First-principles data

With r²SCAN, we obtain for TiMnPtAl [F-43m, no. 216] a static dielectric constant of 45.